Calculated properties

Crystal & Space group & Functional & Remark & Result \\
\hline
delafossite PtCoO$_{2}$(0001)/rhombohedral Al$_{2}$O$_{3}$(0001) & - & r²SCAN+rVV10 & - & shortest distance across the interface 2.34 Å; interface dipole barrier 2.83 eV \\
monoclinic AlAu$_{4}$Zn$_{5}$ & #12 & DFT (r2SCAN) & metallic, and in good metals electrons carry most of the heat & K/μ 6.81; longitudinal sound velocity 3.44 km/s; shear sound velocity 1.21 km/s; Debye sound velocity v$_{D}$ 1.37 km/s; characteristic Debye temperature Θ 164 K; minimum lattice thermal conductivity 0.52 W/mK \\